r²SCAN+rVV10 gives YOF (0001) covered by Mo (110) a spacing of 2.37 Å.

r²SCAN+rVV10 predicts that 4H-type SiC (11−20) covered by Ca (111) has a spacing of 1.90 Å.